Q: What does r²SCAN+rVV10 give for LiO6SbSnZn (Pnn2)?
A: The unit cell volume (Z = 2) is 223.4 Å³.

Task: estimate the HSE result for ordered Rb0.4Na0.6Br (C2/m).
Answer: unit cell volume (20 atoms) 668.3 Å³ and volume per atom 33.42 Å³

Q: What does HSE give for Mg2Y6N (Fm-3m)?
A: The unit cell volume is 968.3 Å³ and the number of formula units Z is 4.

Q: What does r²SCAN+D3(BJ) give for C4O2Se4 (P2_1/c)?
A: The unit cell volume (20 atoms) is 379.9 Å³.

Q: What does r²SCAN give for O7Ti2W (C2/m)?
A: The unit cell volume (60 atoms) is 758.4 Å³.

Task: estimate the GGA-PBEsol result for O6Sb2W (Aea2).
Answer: unit cell volume (36 atoms) 486.3 Å³

Q: What does r²SCAN give for AgHfTe (P4/nmm)?
A: The unit cell volume (Z = 2) is 132.5 Å³.

Task: estimate the revPBE result for InVO4 (indium orthovanadate) (Cmmm).
Answer: unit cell volume 141.6 Å³ and number of formula units Z 2

Q: What does GGA-PBE give for AlLa3O6 (P3m1)?
A: The unit cell volume (Z = 1) is 149.5 Å³.

Q: What does r²SCAN give for Bi2NbSi2Zr (P4mm)?
A: The unit cell volume is 123.3 Å³, the number of atoms in the cell is 6 and the volume per atom is 20.55 Å³.

Task: estimate the r²SCAN result for CrPd4 (I4/m) (remark: not the ground state).
Answer: unit cell volume (Z = 2) 148.3 Å³

Task: estimate the MACE-MPA-0 (machine-learned potential) result for BaMnO6W (P312).
Answer: unit cell volume (9 atoms) 137.9 Å³ and volume per atom 15.32 Å³